Calculations on trigonal ZrMo2O8 [#164] with DFT (r2SCAN) yield a nearest neighbours (Mo–O) of 1.70 Å and a nearest neighbours (Zr–O) of 2.08 Å.
With r2SCAN+U shifted to the HSE06 gap, we obtain for monoclinic CeTiF7 [#4] a calculated onset above band gap of 0.00 eV, an onset of direct absorption at 10 per μm of 2.67 eV, a direct absorption at 589 nm of 0.00 per μm and an efficiency of an ideal solar cell 0.5 μm thick by direct absorption of 5.7 %.
Calculations on free carriers (electrons) in tetragonal IrTaO4 [#109] with r2SCAN + SOC (remark: The undoped crystal's own electrons and holes change the coefficient by 10 μV/K or more up to 10¹⁸ per cm³ at 900 K, and the second set's often at heavier doping and lower temperature too. Those values hang on the gap, and on giving electrons and holes the same relaxation time. r2SCAN usually makes a gap too narrow. HSE06 gives these bands a gap of 2.34 eV) yield a Seebeck coefficient at 900 K (doping 1e+18 per cm³) of -685 μV/K, a Seebeck coefficient at 900 K (doping 1e+19 per cm³) of -573 μV/K, a Seebeck coefficient at 900 K (doping 1e+20 per cm³) of -377 μV/K and a Seebeck coefficient at 900 K (doping 1e+21 per cm³) of -189 μV/K.
Calculations on hexagonal LuCuIn [#189] with DFT (r2SCAN) yield a reflectance (450 nm) of 51 %, a reflectance (550 nm) of 56 %, a reflectance (633 nm) of 58 % and a reflectance (650 nm) of 59 %.
Calculations on orthorhombic Na2FeO4 [#63] with r2SCAN+U yield a mean spins with what they induce (Fe) of 2 μB.
With DFT (r2SCAN), we obtain for tetragonal LiSiBO4 [#82] an electron Frohlich coupling of 1.87, an electron polaron binding of 207 meV, an electron polaron mass of 0.82 m_e, a hole Frohlich coupling of 4.24 and a hole polaron binding of 486 meV.
With DFT (r2SCAN), we obtain for Be2ZnCdS4 [Pm] (on the lattice of Be2ZnCdSe4) a static permittivity of 11.
Calculations on monoclinic MgPdCu [#8] with DFT (r2SCAN) yield an energy of formation of -0.4 eV/atom.
With hybrid DFT (HSE06), we obtain for non-crystalline silicon lanthanum strontium oxide (Si0.59La0.22Sr0.19O1.7) (remark: a learned potential made the glass) a calculated gap with tail states of 5.520 eV.
Calculations on a potassium atom occupying a rubidium lattice site in scheelite-type RbIO4 (atomic chemical potentials pinned by the products of host decomposition) with r2SCAN with HSE06 band edges (remark: further charges may be stable) yield a formation energy with Fermi level at valence band top (charge 0) of -0.07 eV.
With DFT-PBEsol, we obtain for cubic Ta6Fe16Si7 [#225] a density of 10.62 g/cm³, an energy above competing phases of -47 meV/atom and a states at Fermi level of 0.69 per eV per atom.
Calculations on zinc-blende CdS [F-43m] with DFT (r2SCAN) yield a static permittivity of 9. Experimentally, CdS (P63mc) has a static permittivity of 9.1.
With DFT (r2SCAN), we obtain for tetragonal Ta4Nb3Rh [#123] a permittivity at 633 nm (ε1) of -12 and a permittivity at 633 nm (ε2) of 20.
With r2SCAN+U and HSE06, we obtain for monoclinic KLiMnO2 [#12] a strongest infrared line of 440 cm-1, a strongest infrared line's intensity of 483 km/mol, a total infrared intensity of 2038 km/mol and a highest polar longitudinal frequency of 631 cm-1.
With r2SCAN+rVV10 shifted to the HSE06 gap, we obtain for monoclinic C18H14N2 [#7] an onset of direct absorption at 1 per μm of 3.92 eV, a calculated onset above band gap of 0.11 eV, an onset of direct absorption at 10 per μm of 3.93 eV, a direct absorption at 589 nm of 0.00 per μm and an efficiency of an ideal solar cell 0.5 μm thick by direct absorption of 0.1 %.
With hybrid DFT (HSE06), we obtain for neutral tellurium on the arsenic site in tetragonal Sr4As2Te [#141] (28-atom cell, μ_i = μ_i(pure element)) (remark: doubtful: it includes the strain energy of another functional's geometry) a defect formation energy of -0.1 eV.
With DFT (r2SCAN), we obtain for monoclinic Ca2SiO4 [#11] a nearest neighbours (Si–O) of 1.62 Å and a nearest neighbours (Ca–O) of 2.29 Å.
With r2SCAN+rVV10, we obtain for orthorhombic KBaI3 [#63] a mean electron mass of 0.76 m_e.
With DFT (r2SCAN), we obtain for rhombohedral Ni3Ga2Te2 [#166] a net moment of 0.0 μB/atom.
With DFT (r2SCAN), we obtain for the tetragonal TmFe2Si2 (001) surface [#139] (Tm termination above Si and, on the other side, Si termination above 2 Fe) a mean surface energy of 2.06 J/m² and a mean tensile surface stress averaged over directions of 0.6 N/m.
Calculations on the MoC(10-10) [P-6m2]/BaSnO3(110) [Pm-3m] interface, lattice match 2 with r2SCAN+rVV10 with HSE06 band edges (remark: this method failed a lab check: a barrier's change between two metals on one substrate) yield an electron barrier of -0.199 eV and a hole barrier of 2.78 eV.
Calculations on monoclinic Na4CoTeO6 [#13] (at 600 kelvin) with r2SCAN+U yield a lattice thermal conductivity of 1.8 W/(m K), an isotopically pure lattice thermal conductivity of 1.8 W/(m K), a lattice thermal conductivity in 100 nm grains of 1.6 W/(m K), a lattice thermal diffusivity of 0.54 mm²/s, an isochoric heat capacity of 3.36 MJ/(m³ K) and a heat capacity weighted anharmonic linewidth percent of frequency of 6.5.
With DFT (r2SCAN), we obtain for tetragonal RhPd2Ga3 [#123] a mean Bader basin volume (Rh) of 16.5 Å³, a mean Bader basin volume (Pd) of 16.7 Å³ and a mean Bader basin volume (Ga) of 11.8 Å³.
With r2SCAN+U, we obtain for Ba2Ti6O13 [C2/m] a rms displacement at 298 K (O, a) of 0.082 Å, a rms displacement at 298 K (O, b) of 0.081 Å and a rms displacement at 298 K (O, c) of 0.079 Å.